DFT results

crystal & symmetry & functional & result \\
\hline
AsTeS$_2$ & P1 & r²SCAN+rVV10 and r²SCAN & largest longitudinal e 0.31 C/m²; size of hydrostatic d 26.3 pC/N; largest thickness coupling k2 7.8 %; largest clamped film e31f 0.47 C/m²; largest harvesting figure 2.1 GPa \\
diindium pentatelluride(I) & Cc & r²SCAN+rVV10 and r²SCAN & largest longitudinal e 2.33 C/m²; largest longitudinal d 82.9 pC/N; largest shear d 142 pC/N; size of hydrostatic d 24.7 pC/N; largest longitudinal g 110 mV m/N; largest thickness coupling k2 17.2 % \\
Sr2ScAlS5 & Cmc2_1, no. 36 & r²SCAN & largest longitudinal e 0.16 C/m²; largest longitudinal d 1.3 pC/N; largest shear d 4.6 pC/N; size of hydrostatic d 2.9 pC/N; largest longitudinal g 11.4 mV m/N; largest thickness coupling k2 0.2 % \\
AlGeP & P3m1 & r²SCAN & largest longitudinal e 0.10 C/m²; largest longitudinal d 0.7 pC/N; largest shear d 1.0 pC/N; size of hydrostatic d 0.3 pC/N; largest longitudinal g 6.7 mV m/N; largest thickness coupling k2 0.1 % \\
Au$_3$NbTe$_4$ & P-43m & r²SCAN+rVV10 and r²SCAN & largest longitudinal e 0.19 C/m²; largest longitudinal d 5.4 pC/N; largest shear d 9.4 pC/N; size of hydrostatic d 0.0 pC/N; largest longitudinal g 54.3 mV m/N; largest thickness coupling k2 0.6 % \\
PbB$_2$O$_3$F$_2$ & P31m & r²SCAN & largest longitudinal e 1.63 C/m²; largest longitudinal d 15.5 pC/N; largest shear d 18.6 pC/N; size of hydrostatic d 22.9 pC/N; largest longitudinal g 118 mV m/N; largest thickness coupling k2 21.2 % \\
ordered CdSe$_{0.8}$S$_{0.2}$ & P3m1 & r²SCAN+rVV10 and r²SCAN & largest longitudinal e 0.37 C/m²; largest longitudinal d 8.7 pC/N; largest shear d 13.5 pC/N; size of hydrostatic d 0.3 pC/N; largest longitudinal g 94.5 mV m/N; largest thickness coupling k2 1.8 % \\